Computed values

1. Sn2STe (space group Amm2): r2SCAN+rVV10 volume 28.1 Å³/atom
2. orthorhombic TiSbS₃ (space group Pnma), non-spin-polarized: optB86b-vdW volume 20.6 Å³/atom